{"formula": "C2H7N3S", "sg": "P2_1/c, no. 14", "xc": "r2SCAN+rVV10", "principal component of the electric field gradient at the sulfur site [×10²¹ V/m²]": 22.6, "S-site field-gradient asymmetry parameter": 0.41, "unsigned quadrupole coupling constant (QCC) of S [MHz]": 37.9, "highest ν_NQR(S) [MHz]": 19.4}
{"formula": "IrCu4Zn", "sg": "Cmmm", "xc": "DFT (r2SCAN)", "principal component of the electric field gradient at the zinc site [×10²¹ V/m²]": 5.33, "Zn-site field-gradient asymmetry parameter": 0.03, "unsigned quadrupole coupling constant (QCC) of Zn [MHz]": 15.7, "highest ν_NQR(Zn) [MHz]": 4.72}
{"formula": "RuCo2Sc8", "sg": "C2/m, no. 12", "xc": "DFT (r2SCAN)", "principal component of the electric field gradient at the cobalt site [×10²¹ V/m²]": -4.56, "Co-site field-gradient asymmetry parameter": 1, "unsigned quadrupole coupling constant (QCC) of Co [MHz]": 46.3, "highest ν_NQR(Co) [MHz]": 8.86, "principal component of the electric field gradient at the ruthenium site [×10²¹ V/m²]": -5.52, "Ru-site field-gradient asymmetry parameter": 0.69}
{"formula": "LaWO4F", "sg": "C2/m", "xc": "DFT (r2SCAN)", "principal component of the electric field gradient at the lanthanum site [×10²¹ V/m²]": -9.90, "La-site field-gradient asymmetry parameter": 0.04, "unsigned quadrupole coupling constant (QCC) of La [MHz]": 49.3, "highest ν_NQR(La) [MHz]": 10.6, "principal component of the electric field gradient at the tungsten site [×10²¹ V/m²]": 16.4, "W-site field-gradient asymmetry parameter": 0.41}
{"formula": "Rh2CaO4", "sg": "Pnma, no. 62", "xc": "DFT (r2SCAN)", "principal component of the electric field gradient at the calcium site [×10²¹ V/m²]": -0.96, "Ca-site field-gradient asymmetry parameter": 0.16, "unsigned quadrupole coupling constant (QCC) of Ca [MHz]": 0.946, "highest ν_NQR(Ca) [MHz]": 0.202}
{"formula": "Cu2Bi5Rb3S10", "sg": "Pnnm, no. 58", "xc": "r2SCAN+rVV10", "principal component of the electric field gradient at the copper site [×10²¹ V/m²]": 6.50, "Cu-site field-gradient asymmetry parameter": 0.10, "unsigned quadrupole coupling constant (QCC) of Cu [MHz]": 34.6, "highest ν_NQR(Cu) [MHz]": 17.3}
{"formula": "Pt2Pd3Ni2", "sg": "C2/m, no. 12", "xc": "DFT (r2SCAN)", "principal component of the electric field gradient at the nickel site [×10²¹ V/m²]": 3.16, "unsigned quadrupole coupling constant (QCC) of Ni [MHz]": 12.4, "highest ν_NQR(Ni) [MHz]": 6.20}
{"formula": "CuSc3", "sg": "Immm, no. 71", "xc": "DFT (r2SCAN)", "principal component of the electric field gradient at the copper site [×10²¹ V/m²]": -2.59, "Cu-site field-gradient asymmetry parameter": 0.67, "unsigned quadrupole coupling constant (QCC) of Cu [MHz]": 13.8, "highest ν_NQR(Cu) [MHz]": 7.39}